[r2SCAN+rVV10 shifted to the HSE06 gap] Cs₃Cd₂Br₂Cl₅ (space group No. 139): refractive index at 589 nm (across c) = 1.80, refractive index at 589 nm (along c) = 1.82
[r2SCAN+rVV10 with HSE06 band edges] GaPO₄(011̄2)–Pd(111) interface: electron barrier = 2.84 eV
[r²SCAN] Ba₅Pt₂Zn₅ (space group No. 12): mean Bader basin volume (Ba) = 30.9 Å³, mean Bader basin volume (Pt) = 32.0 Å³, mean Bader basin volume (Zn) = 31.3 Å³
[r2SCAN+U] CuBe4O4F (space group R-3m), temperature: 300, grain: 20: lattice thermal conductivity in its best direction at 300 K by the Boltzmann equation in r2SCAN+U = 131.90 W/(m K), mean lattice thermal conductivity with one isotope of each element at 300 K by the Boltzmann equation in r2SCAN+U = 104.77 W/(m K), share of the heat-carrying phonons' scattering that is by four-phonon collisions at 300 K by the Boltzmann equation in r2SCAN+U = 8.1 %, free path beyond which half of the heat is carried at 300 K by the Boltzmann equation in r2SCAN+U = 56.0 nm, lattice thermal conductivity along a at 300 K by the Boltzmann equation in r2SCAN+U = 131.90 W/(m K), lattice thermal conductivity along b at 300 K by the Boltzmann equation in r2SCAN+U = 131.90 W/(m K)
[r²SCAN] MgTi₂Au₃ (space group No. 123): density of states within about 0.2 eV of the Fermi level = 0.649 states/eV per atom, spin polarisation near the Fermi level = 20.91 %, largest spin moment on one atom = 0.850 μB
[linear response in r2SCAN] ScBeSi (space group No. 194), spin-orbit: if heavy: electron-phonon coupling λ = 0.31
[HSE] LiCl₃ (space group No. 11): computed band gap = 3.5 eV
[r²SCAN] Hf₂ZrAu₄Sn₄ (space group No. 121): electrons per atom (filled shells, Hf 5d) = 3.0, band centre from the valence band top (filled shells, Hf 5d) = -2.73 eV, electrons per atom (filled shells, Zr 4d) = 3.1, band centre from the valence band top (filled shells, Zr 4d) = -2.42 eV, electrons per atom (filled shells, Au 5d) = 9.4, band centre from the valence band top (filled shells, Au 5d) = -5.69 eV
[r²SCAN] ordered Ba₀.₅Sr₀.₅Au (space group No. 123): mean interband ε2 from 800 to 2500 nm = 12
[r2SCAN+rVV10] Rb₂AgNbS₄ (space group No. 70), 300 K: frequency below which heat is carried (50%) = 29 cm-1, frequency below which heat is carried (90%) = 113 cm-1
[HSE] Sn₄SeS₃ (space group No. 6): electronic permittivity = 12.6, refractive index = 3.55, birefringence = 0.249, reflectance below the gap = 0.314, electronic polarisability = 38.3 Å³ per formula unit
[r²SCAN] C15 MgZn2 (space group Fd-3m): states at the Fermi level per eV per atom of its element (Zn 3d) = 0.005
[r2SCAN+rVV10] Rb₅GaBr₆ (space group No. 12): energy above hull = 59 meV/atom, cohesive energy = 3.06 eV/atom, density = 3.53 g/cm³
[r2SCAN+rVV10] Ag₁₂Zn₁₂PdIn₁₁Se₃₆ (space group No. 8): computed band gap = 0.1 eV
[r²SCAN] (101̄1)-oriented SrCuF₆ surface (space group No. 166), half a plane of Sr termination above 2 F: surface energy = 0.7 J/m²
[r²SCAN] Pd₂IrTe₄ (space group No. 12): absorption of a small sphere in water (400 to 700 nm) = 20 μm²/μm³, absorption of a small sphere in water (700 to 1350 nm) = 5.2 μm²/μm³
[r2SCAN + spin-orbit coupling] TaMnCoRu (space group No. 216): spin magnetisation = 1.04 T
[r²SCAN] Zr₂FeIn (space group No. 123): interband ε2 (0.5 eV) = 40, interband ε2 (0.75 eV) = 27, interband ε2 (1 eV) = 24, interband ε2 (1.25 eV) = 24, interband ε2 (1.5 eV) = 24, interband ε2 (2 eV) = 25
[HSE] Na₂Ga₂O₂SeS (space group No. 6): computed band gap = 3.5 eV
[r²SCAN] Na₄ZnNp₃N₈ (space group No. 166): sizes of spin moments (with spin-orbit coupling, Np) = 0.99 μB, net spin moment (with spin-orbit coupling) = 0.93 μB per formula unit
[HSE] UFe₄Si₄ (space group No. 87) (remark: not the ground state): net magnetic moment = 0.2 μB per atom
[r2SCAN+rVV10] LiW2O4Br5 (space group P-1): bulk modulus = 20 GPa
[r2SCAN+U] double perovskite La₂MnTiO₆: net magnetic moment = 0.0 μB per atom
[LDA] CdSnZn₂Te₄ (space group No. 82): computed widest gap near the Fermi level = 0.247 eV, computed gap between filled and empty levels = 0.247 eV
[r2SCAN+rVV10] CaSnF₆(011̄2)/monoclinic HfZrO₄(102) [ferroelectric hafnia (210)] junction: work of separation = 1.02 J/m², shortest distance across = 2.10 Å, interface dipole = 0.00 eV
[GGA-PBEsol] NaScBi₂O₆ (space group No. 146), under biaxial strain of +3% in the (0001) plane, other dimensions fixed (remark: without LO-TO splitting): highest zone-center phonon frequency = 503 cm⁻¹
[r²SCAN] YWN2 (space group Pnma), (112) surface, ending in N over N and YW: surface energy = 1.8 J/m²
[r²SCAN] ordered Hf₀.₅Ti₀.₅NiGe₂ (space group No. 99): nearest neighbours (Ni–Ge) = 2.37 Å, nearest neighbours (Ge–Ge) = 2.63 Å, nearest neighbours (Ti–Ge) = 2.73 Å, nearest neighbours (Hf–Ge) = 2.77 Å
[DD-RSH-CAM] CdSiP₂ (space group No. 122), point defect V_P (remark: further charges may be stable): emission width at 300 K (hole capture at charge -1) = 0.27 eV
[r²SCAN] BaNb3O7N (space group Cm): bulk over shear modulus = 3.09, longitudinal sound speed = 5.86 km/s, transverse sound speed = 2.79 km/s, mean sound speed = 3.14 km/s, Debye temperature = 379 K, minimum lattice thermal conductivity = 1.0 W/(m K)
[GGA-PBEsol] (100)-oriented Pd₂InSb surface (space group No. 123) (remark: perhaps lowered by a distortion): surface energy = 0.6 J/m²
[r²SCAN] CaHfPt2 (space group P4/mmm), (001) surface, ending in half a plane of Ca over Pt: outer atoms move out from slab middle (Ca) = -0.29 Å